Computed values

r²SCAN predicts that Ca2PdGe (calcium palladium germanide) [Amm2, No. 38] has a states at the Fermi level of 0.57 per eV per atom.
r²SCAN predicts that Ag9Zn2In intermetallic [P4/mmm, No. 123] has a states at the Fermi level of 0.28 per eV per atom.